At the r2SCAN meta-GGA level, rhombohedral Sr6HoSc(BO3)6 in R-3, rhombohedral (remark: 4f moments left out) shows a magnetic moment of 0.00 Bohr magnetons per atom.
According to r2SCAN meta-GGA, orthorhombic YbRhIn4 in Pmma, orthorhombic has a single-crystal elastic constant C11 of 116 GPa, a single-crystal elastic constant C12 of 53.8 GPa, a single-crystal elastic constant C13 of 47.0 GPa, a single-crystal elastic constant C22 of 106 GPa, a single-crystal elastic constant C23 of 59.1 GPa and a single-crystal elastic constant C33 of 116 GPa.
According to r2SCAN+D3(BJ), monoclinic C10H4Br2N4S4 in P21/c, monoclinic (pressure: 4 GPa) has a softest optical mode frequency at q = 0 (negative if unstable) of 41.90 cm-1.
According to r2SCAN meta-GGA, NaIr4P12 in Im-3 has a Drude plasma energy ħΩ_p of 1.71 eV, a √⟨v_F²⟩ of 1.78 ×10⁵ m/s and a ρ0λ product of 35.2 ×10⁻¹⁶ Ω m².
According to r2SCAN meta-GGA, ZrPd in Pmma has a computed Eg of 0.00 eV.
At the r2SCAN+D4 level, rhombohedral AlGeTe in R-3m, rhombohedral shows a density ρ of 4.45 g/cm^3 and a decomposition energy (negative if stable) of -36 meV atom⁻¹.
According to r2SCAN+rVV10, the GaSe monolayer/Mg (10-10) interface has a work per unit area to rigidly separate the interface of 0.336 J m⁻², an interfacial spacing of 2.86 Å, a WF of the contact of 3.70 eV and a change in vacuum level upon adsorption of the 2D material of 0.106 eV.
At the HSE06 hybrid DFT level, LaFeF6 in Fm-3m shows a computed Eg of 5.49 eV.
According to r2SCAN+rVV10, SrN2O6 (111) (Pa-3) with a SrGa4O7 (100) (C2/c) overlayer has a work per unit area to separate the interface into two free surfaces of 0.787 J m⁻², a minimum distance across the interface d_min of 2.03 Å and an interfacial dipole energy of -0.531 eV.
At the r2SCAN meta-GGA level, tetragonal YbIrIn5 in P4/mmm, tetragonal shows a formation energy from the elements of -0.47 eV per atom.
At the r2SCAN meta-GGA level, monoclinic SrNiZn in C2/m, monoclinic shows a hyperbolic bandwidth of 0.00 eV and a ⟨ε2^inter⟩ (800–2500 nm) of 28.
According to r2SCAN meta-GGA, rhombohedral ZrNb4Al2C3 in R-3m, rhombohedral has an elastic shear modulus of 130 GPa and a modulus of elasticity of 317 GPa.